Crystal  Space group  Case  Method  Result
SrNi2O4  P2_1/m  calculated at 300 K  r²SCAN+U  phonon frequency below which 50% of the heat is carried for a grain size of 100 nm 101 cm-1; phonon frequency below which 90% of the heat is carried for a grain size of 100 nm 278 cm-1
NaCa3RuO6  R-3c  calculated at 300 K  r2SCAN meta-GGA  phonon frequency below which 50% of the heat is carried for a grain size of 100 nm 97 cm-1; phonon frequency below which 90% of the heat is carried for a grain size of 100 nm 255 cm-1
Mg2FePtO6  R3  at 300 K  r²SCAN+U  phonon frequency below which 50% of the heat is carried for a grain size of 100 nm 90 cm-1; phonon frequency below which 90% of the heat is carried for a grain size of 100 nm 220 cm-1
Sr4Ta2O9  P-3c1  calculated at 300 K  r2SCAN meta-GGA  phonon frequency below which 50% of the heat is carried for a grain size of 100 nm 51 cm-1; phonon frequency below which 90% of the heat is carried for a grain size of 100 nm 222 cm-1
MnHfO4  P2/c  calculated at 600 K  r²SCAN+U  phonon frequency below which 50% of the heat is carried for a grain size of 100 nm 120 cm-1; phonon frequency below which 90% of the heat is carried for a grain size of 100 nm 504 cm-1
TlFeSe2  C2/m  calculated at 300 K  r²SCAN+rVV10  phonon frequency below which 50% of the heat is carried for a grain size of 100 nm 100 cm-1; phonon frequency below which 90% of the heat is carried for a grain size of 100 nm 267 cm-1
Ba4PdO6  R-3c  at 600 K  r2SCAN meta-GGA  phonon frequency below which 50% of the heat is carried for a grain size of 100 nm 59 cm-1; phonon frequency below which 90% of the heat is carried for a grain size of 100 nm 209 cm-1
La4N2Te3  C2/m  calculated at 300 K  r²SCAN+rVV10  phonon frequency below which 50% of the heat is carried for a grain size of 100 nm 55 cm-1; phonon frequency below which 90% of the heat is carried for a grain size of 100 nm 303 cm-1
SrAgO2  C2/m  calculated at 600 K  r2SCAN meta-GGA  phonon frequency below which 50% of the heat is carried for a grain size of 100 nm 72 cm-1; phonon frequency below which 90% of the heat is carried for a grain size of 100 nm 293 cm-1
Dy2O2(SO4)  C2/c  calculated at 600 K  r2SCAN meta-GGA  phonon frequency below which 50% of the heat is carried for a grain size of 100 nm 88 cm-1; phonon frequency below which 90% of the heat is carried for a grain size of 100 nm 501 cm-1
BaNiAtO6  C2  calculated at 300 K  r²SCAN+U  phonon frequency below which 50% of the heat is carried for a grain size of 100 nm 61 cm-1; phonon frequency below which 90% of the heat is carried for a grain size of 100 nm 199 cm-1
alpha-NaAlO2  -  calculated at 600 K  r2SCAN meta-GGA  phonon frequency below which 50% of the heat is carried for a grain size of 100 nm 234 cm-1; phonon frequency below which 90% of the heat is carried for a grain size of 100 nm 486 cm-1
CdZn2Se3  Cc  calculated at 300 K  r²SCAN+rVV10  phonon frequency below which 50% of the heat is carried for a grain size of 100 nm 42 cm-1; phonon frequency below which 90% of the heat is carried for a grain size of 100 nm 111 cm-1
Ba2AgAlS4  P2_1/c  calculated at 300 K  r²SCAN+rVV10  phonon frequency below which 50% of the heat is carried for a grain size of 100 nm 36 cm-1; phonon frequency below which 90% of the heat is carried for a grain size of 100 nm 180 cm-1
Ca3AlN3  P21/c  at 300 K  r2SCAN meta-GGA  phonon frequency below which 50% of the heat is carried for a grain size of 100 nm 87 cm-1; phonon frequency below which 90% of the heat is carried for a grain size of 100 nm 271 cm-1
Cs2SnSe3  C2/m  calculated at 300 K  r²SCAN+rVV10  phonon frequency below which 50% of the heat is carried for a grain size of 100 nm 24 cm-1; phonon frequency below which 90% of the heat is carried for a grain size of 100 nm 66 cm-1
HoBi2O4Cl  P4/mmm  calculated at 600 K  r2SCAN meta-GGA  phonon frequency below which 50% of the heat is carried for a grain size of 100 nm 71 cm-1; phonon frequency below which 90% of the heat is carried for a grain size of 100 nm 345 cm-1
MgB4O7  Cmcm  at 300 K  r2SCAN meta-GGA  phonon frequency below which 50% of the heat is carried for a grain size of 100 nm 179 cm-1; phonon frequency below which 90% of the heat is carried for a grain size of 100 nm 409 cm-1
Ba4Ga6O12S  I-43m  calculated at 300 K  r2SCAN meta-GGA  phonon frequency below which 50% of the heat is carried for a grain size of 100 nm 41 cm-1; phonon frequency below which 90% of the heat is carried for a grain size of 100 nm 247 cm-1
CuBr2  C2/m  at 300 K  r²SCAN+rVV10  phonon frequency below which 50% of the heat is carried for a grain size of 100 nm 60 cm-1; phonon frequency below which 90% of the heat is carried for a grain size of 100 nm 102 cm-1
α-MnSO4  -  calculated at 300 K  r²SCAN+U  phonon frequency below which 50% of the heat is carried for a grain size of 100 nm 88 cm-1; phonon frequency below which 90% of the heat is carried for a grain size of 100 nm 197 cm-1
GaAlS3  Cmc2_1  calculated at 600 K  r²SCAN+rVV10  phonon frequency below which 50% of the heat is carried for a grain size of 100 nm 82 cm-1; phonon frequency below which 90% of the heat is carried for a grain size of 100 nm 175 cm-1
Co3B7O13I  R3c  at 600 K  r²SCAN+U  phonon frequency below which 50% of the heat is carried for a grain size of 100 nm 113 cm-1; phonon frequency below which 90% of the heat is carried for a grain size of 100 nm 572 cm-1
Na2Te2O7  Imma  calculated at 300 K  r2SCAN meta-GGA  phonon frequency below which 50% of the heat is carried for a grain size of 100 nm 76 cm-1; phonon frequency below which 90% of the heat is carried for a grain size of 100 nm 311 cm-1
Na5ReO6  C2/m  calculated at 300 K  r2SCAN meta-GGA  phonon frequency below which 50% of the heat is carried for a grain size of 100 nm 81 cm-1; phonon frequency below which 90% of the heat is carried for a grain size of 100 nm 297 cm-1
TiVF6  R-3  calculated at 600 K  r²SCAN+U  phonon frequency below which 50% of the heat is carried for a grain size of 100 nm 100 cm-1; phonon frequency below which 90% of the heat is carried for a grain size of 100 nm 343 cm-1
PtP2O6  Pmna  at 600 K  r2SCAN meta-GGA  phonon frequency below which 50% of the heat is carried for a grain size of 100 nm 80 cm-1; phonon frequency below which 90% of the heat is carried for a grain size of 100 nm 223 cm-1
BaNb2O6  C2/m  at 600 K  r2SCAN meta-GGA  phonon frequency below which 50% of the heat is carried for a grain size of 100 nm 101 cm-1; phonon frequency below which 90% of the heat is carried for a grain size of 100 nm 627 cm-1
ThB2O5  C2/c  calculated at 300 K  r2SCAN meta-GGA  phonon frequency below which 50% of the heat is carried for a grain size of 100 nm 51 cm-1
CaMg5As4  P-3m1  calculated at 300 K  r2SCAN meta-GGA  phonon frequency below which 50% of the heat is carried for a grain size of 100 nm 85 cm-1; phonon frequency below which 90% of the heat is carried for a grain size of 100 nm 184 cm-1
La3YSc4O12  Pm  calculated at 600 K  r2SCAN meta-GGA  phonon frequency below which 50% of the heat is carried for a grain size of 100 nm 63 cm-1; phonon frequency below which 90% of the heat is carried for a grain size of 100 nm 298 cm-1
BaGeIrO6  P312  calculated at 300 K  r2SCAN meta-GGA  phonon frequency below which 50% of the heat is carried for a grain size of 100 nm 67 cm-1; phonon frequency below which 90% of the heat is carried for a grain size of 100 nm 243 cm-1